{"formula": "cubic Sn2K2O3", "xc": "r²SCAN+rVV10", "heat of formation [eV atom⁻¹]": -1.64}
{"formula": "Sc3Zn9Al2", "sg": "Immm", "xc": "r²SCAN", "heat of formation [eV atom⁻¹]": -0.34}
{"formula": "Ca5Ge2As6", "sg": "Pbam, no. 55", "xc": "r²SCAN", "heat of formation [eV atom⁻¹]": -1.02}
{"formula": "Mo3WSe8", "sg": "P-6m2, no. 187", "xc": "MS2", "remark": "doubtful: it includes the strain energy of another functional's geometry", "heat of formation [eV atom⁻¹]": -0.66}
{"formula": "thallium tetrafluoroaluminate (TlAlF4)", "sg": "C2/c, no. 15", "xc": "PBE0", "heat of formation [eV atom⁻¹]": -3.14}
{"formula": "TaHfB2", "sg": "Amm2, no. 38", "xc": "r²SCAN", "heat of formation [eV atom⁻¹]": -0.83}
{"formula": "InCo7", "sg": "Fm-3m, no. 225", "xc": "GGA-PBEsol", "heat of formation [eV atom⁻¹]": 0.20}
{"formula": "Pt3Ho", "sg": "Pm-3m, no. 221", "xc": "optB86b-vdW", "heat of formation [eV atom⁻¹]": -1.08}
{"formula": "GaSb2Se", "sg": "C2/m, no. 12", "xc": "r²SCAN", "heat of formation [eV atom⁻¹]": -0.26}
{"formula": "AuZnRbS2", "sg": "Cmme, no. 67", "xc": "MACE-MPA-0 (machine-learned potential)", "heat of formation [eV atom⁻¹]": -0.77}
{"formula": "InAu4La2Si3", "sg": "P-4m2, no. 115", "xc": "r²SCAN", "heat of formation [eV atom⁻¹]": -0.68}
{"formula": "SnGe3C2", "sg": "Cm", "xc": "HSE", "heat of formation [eV atom⁻¹]": 0.63}
{"formula": "PtRh2LaB", "sg": "P4/mmm, no. 123", "xc": "r²SCAN", "heat of formation [eV atom⁻¹]": -0.80}
{"formula": "Cu3P11", "sg": "Cm, no. 8", "xc": "r²SCAN", "heat of formation [eV atom⁻¹]": -0.13}
{"formula": "W3B2", "sg": "I41/amd, no. 141", "xc": "r²SCAN", "heat of formation [eV atom⁻¹]": -0.28}
{"formula": "Sn2CuPd4Ca", "sg": "R-3m, no. 166", "xc": "r²SCAN", "heat of formation [eV atom⁻¹]": -0.54}